| compound | symmetry | functional | result |
|---|---|---|---|
| La6As5Te | C2/m | r2SCAN+rVV10 | compression modulus 70 GPa |
| cubic CuPtScSn | F-43m | PET-MAD-S 1.6 (machine-learned potential) | frequency of the lowest Γ-point optical mode (negative values denote imaginary frequencies) 73.24 cm^-1 |